We ran HSE06+SOC on mobile electrons in Zn3BeSe4 in I-42m and found that its maximum power factor divided by relaxation time at 300 K is 1.6 ×10¹⁰ W/(m K² s), its maximum power factor divided by relaxation time at 600 K is 4.4 ×10¹⁰ W/(m K² s) and its maximum power factor divided by relaxation time at 900 K is 8.0 ×10¹⁰ W/(m K² s).
We ran r2SCAN+rVV10 on Rb2MnTe2 in Ibam and found that its formation energy relative to the convex hull is 0.0 meV per atom, its E_coh is 3.11 eV atom⁻¹, its calculated density is 4.12 g/cc and its spin-orbit-corrected formation energy per atom is -1.073 eV atom⁻¹.